First-principles data

According to DFT-PBE, YW2Fe10 (space group Immm) has a volume of the conventional unit cell of 346.1 Å³ and a number of formula units Z of 2.
At the DFT-PBE level, TaFeP (space group Pnma) shows a unit cell volume of 152.3 Å³, a number of atoms in the cell of 12 and a volume per atom of 12.69 Å³.
At the DFT-r2SCAN level, B2NdPbRh6 (space group Fm-3m) shows a unit cell volume of 590.8 Å³ and a number of atoms in the cell of 40.
At the DFT-PBEsol level, FeTi2Si2 (space group P4/mbm) shows a volume of the unit cell of 135.4 Å³ and a number of formula units Z of 2.
According to GAM, Be2CsI5 (space group C2) has a unit cell volume of 667.4 Å³, a number of atoms in the cell of 16 and a volume per atom of 41.71 Å³.
According to DFT-r2SCAN, stannite CuGaSe4Zn2 has a volume of the conventional unit cell of 356.3 Å³ and a number of atoms in the cell of 16.
At the DFT (LDA) level, PbSn4Te5 (space group I4) shows a cell volume of 616.5 Å³, a number of atoms in the cell of 20 and a volume per atom of 30.83 Å³.
According to DFT-r2SCAN, Li7Nb8O24 (space group P1) has a volume of the conventional unit cell of 851.0 Å³ and a number of formula units Z of 2.
According to PET-OMat-S (machine-learned potential), BFe5Si2 (space group I4/mcm) has a unit cell volume of 330.1 Å³, a number of atoms in the cell of 32 and a volume per atom of 10.32 Å³.
According to GFN1-xTB (tight binding), hexagonal-diamond germanium has a unit cell volume of 97.31 Å³ and a number of atoms in the cell of 4.
At the AM05 level, cubic strontium stannate (space group Pm-3m) shows a unit cell volume of 68.58 Å³ and a number of atoms in the cell of 5.
At the DFT-PBEsol level, SbP3 (space group R3) shows a unit cell volume (hexagonal axes) of 258.0 Å³ and a number of formula units Z of 3.